orthorhombic NbPdGe in Pnma, #62 / DFT-HSE06 / cell volume (12 atoms) 188.6 Å³
monoclinic Y$_{3}$Zn$_{2}$Si$_{4}$ in C2/m, #12 / DFT-r2SCAN / volume of the conventional unit cell (Z = 2) 344.7 Å³ / volume per atom 19.15 Å³
Ni2Al3 in I4/mmm / EAM (force field) (remark: doubtful: it relaxed to a cell whose proportions differ from the given one's by over 8%) / cell volume 122.1 Å³ / number of formula units Z 2
MgCdSe2 in P3m1 / DFT (LDA) / unit cell volume (4 atoms) 107.1 Å³
Ta6Ni30Cu6TlTe6 in Cmmm / r2SCAN+rVV10 / conventional cell volume 1454 Å³ / number of atoms in the cell 98
Fe3O(TeO3)3Cl in P21/c / r2SCAN+U / conventional cell volume (68 atoms) 984.0 Å³
orthorhombic Hf$_{4}$Ti$_{2}$SiGe$_{3}$ in Amm2, #38 / DFT-PBEsol / volume of the unit cell 346.9 Å³ / number of atoms in the cell 20
monoclinic In$_{2}$AsAlSb$_{4}$ in Pm, #6 / PET-MAD-S 1.6 (machine-learned potential) / conventional cell volume (8 atoms) 264.9 Å³
triclinic Ti$_{2}$Co$_{3}$NiSiGe$_{3}$ in P1, #1 / DFT-HSE06 / unit cell volume 132.6 Å³ / number of atoms in the cell 10 / volume per atom 13.26 Å³
tetragonal PtCu$_{3}$As$_{2}$ in P$\bar{4}$m2, #115 / MACE-MPA-0 (machine-learned potential) / conventional cell volume 91.07 Å³ / number of atoms in the cell 6
cubic Ir$_{4}$Zn$_{3}$Ge in Im$\bar{3}$m, #229 / DFT-r2SCAN / volume of the unit cell 217.8 Å³ / number of formula units Z 2
Li4Mg4Si3 in Immm / DFT-r2SCAN / unit-cell volume (Z = 2) 387.6 Å³ / volume per atom 17.62 Å³